Computed values

With r2SCAN+rVV10, we obtain for glassy Si₀.₉₄La₀.₀₆OxNy (N/(N+O) = 0.35) (remark: a learned potential made the glass; this method failed its lab check; its conductivities tend to be low) an Allen–Feldman thermal conductivity κAF at T = 100 K of 0.412 W/(m·K), an Allen–Feldman thermal conductivity κAF at T = 150 K of 0.617 W/(m·K), an Allen–Feldman thermal conductivity κAF at T = 200 K of 0.769 W/(m·K), an Allen–Feldman thermal conductivity κAF at T = 250 K of 0.882 W/(m·K), an Allen–Feldman thermal conductivity κAF at T = 400 K of 1.09 W/(m·K) and an Allen–Feldman thermal conductivity κAF at T = 500 K of 1.16 W/(m·K).

With PBEsol, we obtain for CsClF₆ (R3̄m, rhombohedral) (+1% uniaxial strain along [11-20]) a lowest optical phonon frequency at Γ (imaginary shown as negative) of 32.80 cm⁻¹, an orientationally averaged electronic relative permittivity εr,∞ of 2.322 and a mean long-wavelength refractive index of 1.524.

Calculations on Vac(Al) in VAlO₄ (P1̄, triclinic) (site 2i at 0.46 0.38 0.71, in the growth that favours it most) with r2SCAN with HSE06 band edges (remark: further charges may be stable) yield a defect formation energy at the valence band maximum (q = +3) of 4.54 eV, a defect formation energy at the valence band maximum (q = +2) of 4.34 eV, a defect formation energy at the valence band maximum (q = +1) of 4.51 eV, a defect formation energy at the valence band maximum (q = 0) of 5.33 eV, a defect formation energy at the valence band maximum (q = -1) of 7.07 eV and a defect formation energy at the valence band maximum (q = -2) of 9.12 eV.

Calculations on Al₄CoFe₃ (P4/mmm, tetragonal) (j: 0.65, double counting: fixed, bands: r2scan, kelvin: 600) with r2SCAN+DMFT at 600 K with J = 0.65 eV and a fixed double counting, paramagnetic yield a DMFT gap in the paramagnetic phase of 0.0 eV, a max. long-lived local moment mz (DMFT, PM phase) of 0.87 μB and a largest equal-time local moment ⟨m_z²⟩^(1/2) from dynamical mean-field theory (DMFT) of 1.76 μB.

Calculations on CuBO2 (C2/m) with MACE-MPA-0 (machine-learned potential) yield a lowest optical phonon frequency at Γ (imaginary shown as negative) of 118.5 cm⁻¹.

With LDA, we obtain for a free-standing 2D crystal of HgCdTe₂ (P2₁/c, monoclinic) (2 layers) a CBM depth below vacuum of 4.29 eV.

Calculations on glassy Ge₅S₂₈Sb₅₈Se₉ with r2SCAN+rVV10 (remark: a learned potential made the glass) yield a material density of 5.107 g/cm³, an E of 26.223 GPa, a mean coordination number of 2.767, a mean bond length of 2.675 Å and an energy of formation of -0.057 eV/atom.

With r2SCAN, we obtain for D03 W₃Ta a position of the strongest Raman peak of 177 cm⁻¹.

With r2SCAN+rVV10, we obtain for PdHgCl₆ (P3̄1c, trigonal) an average partial charge on mercury by Bader partitioning of 0.95 e, an average partial charge on palladium by Bader partitioning of 1.04 e and an average partial charge on chlorine by Bader partitioning of -0.33 e.

Calculations on BiCeLiS₄ (Imma, orthorhombic) with r2SCAN+rVV10 yield a hole effective mass along c of 0.86 mₑ, an a-axis hole mass mh,a of 1.2 mₑ and a hole effective mass along b of 2.4 mₑ.

Calculations on Al₃Mn (P4₂/mnm, tetragonal) (-0.8% biaxial strain in the (001) plane) with PET-OMat-S (machine-learned potential) yield a strain energy of 0.844 meV atom⁻¹ and an average in-plane stress (tensile positive) of -1.044 GPa.

With HSE06 + SOC, we obtain for Ba2MgAsP (Cmc21) a thermopower S (undoped, T = 900 K) of -301 μV K⁻¹.